Calculated properties

SrAg3Ge2 in C2/m | r²SCAN | energy of formation: -0.2 eV per atom
orthorhombic Hf-Ti-Fe compound HfTi$_{5}$Fe$_{6}$ in Cmmm | r²SCAN | energy of formation: -0.2 eV per atom
NaNb4In in P4/nmm | r2SCAN+rVV10 | energy of formation: 0.0 eV per atom
hexagonal manganese tungsten carbide MnWC$_{2}$ in P6$_{3}$/mmc | PBEsol | energy of formation: 0.0 eV per atom
orthorhombic Mg-Ir-Au-Zn compound MgIrAuZn in Pmmm | r²SCAN | energy of formation: -0.4 eV per atom
triclinic Li$_{4}$MnNb$_{2}$WO$_{12}$ in P1 | r2SCAN+U | energy of formation: -2.5 eV per atom
monoclinic cobalt gold tantalum selenide Co$_{2}$AuTa$_{4}$Se$_{12}$ in C2/m | r2SCAN+rVV10 | energy of formation: -0.7 eV per atom
cubic Cs-Rb-K-Bi compound CsRbKBi in F$\bar{4}$3m | r2SCAN+rVV10 | energy of formation: -0.5 eV per atom
trigonal VHf$_{4}$S$_{4}$Se$_{6}$ in P3m1 | LDA (remark: doubtful: it includes the strain energy of another functional's geometry) | energy of formation: -1.3 eV per atom
orthorhombic barium lanthanum copper selenide BaLaCuSe$_{3}$ in Pnma | r2SCAN+rVV10 | energy of formation: -1.9 eV per atom
Be3HgZn3S7 in R3m | r²SCAN | energy of formation: -0.9 eV per atom
monoclinic Cu$_{2}$CdSnS$_{2}$Se$_{2}$ in C2 | HSE06 | energy of formation: -0.5 eV per atom
trigonal Ni-Zn compound NiZn$_{2}$ in P$\bar{3}$m1 | PET-OMat-S (machine-learned potential) | energy of formation: -0.1 eV per atom
orthorhombic rubidium lithium americium oxide RbLiAmO$_{3}$ in Cmcm | r²SCAN | energy of formation: -2.4 eV per atom
Ba2SnPbO6 in P4/mmm, 1 + 1 superlattice | LDA (remark: doubtful: it includes the strain energy of another functional's geometry) | energy of formation: -2.4 eV per atom
PbUF6 in Cmme | r2SCAN+U | energy of formation: -3.5 eV per atom